r2SCAN+rVV10 with HSE06 band edges gives hexagonal SrIn₂P₂(0001) on a cubic GaAs(111)A substrate, lattice match 2 a valence band offset (SrIn₂P₂ relative to GaAs) of 0.336 eV and a conduction band offset (SrIn₂P₂ relative to GaAs) of 0.0326 eV.
r2SCAN+rVV10 with HSE06 band edges gives SiC(111)A (F4̄3m) on a hexagonal Sc₂O₂S(0001) substrate, lattice match 2 a valence band offset (SiC relative to Sc₂O₂S) of 0.769 eV and a conduction band offset (SiC relative to Sc₂O₂S) of -0.250 eV.